DFT results

When orthorhombic InO4ScZn (Imma) is calculated with r²SCAN+D3(BJ), the volume of the unit cell is 341.0 Å³ and the number of formula units Z is 4.